Computed values

r2SCAN gives Hf4Cu2AsP [Pm] an elastic constant (C46) of 16.4 GPa. Boltzmann equation in PET-OMat, on a structure that the potential relaxed and DFT didn't gives manganese orthotellurate (Mn3TeO6) [R-3] (temperature: 300, grain: 20) (remark: without scattering by spins) a mean lattice thermal conductivity at 300 K by the Boltzmann equation in a learned potential of 3.82 W/(m K), a lattice thermal conductivity in its best direction at 300 K by the Boltzmann equation in a learned potential of 3.87 W/(m K), a lattice thermal conductivity in its worst direction at 300 K by the Boltzmann equation in a learned potential of 3.73 W/(m K), a ratio of the best direction's lattice thermal conductivity to the worst's at 300 K by the Boltzmann equation in a learned potential of 1.04, a mean lattice thermal conductivity with one isotope of each element at 300 K by the Boltzmann equation in a learned potential of 3.83 W/(m K) and a lattice thermal conductivity along a at 300 K by the Boltzmann equation in a learned potential of 3.87 W/(m K).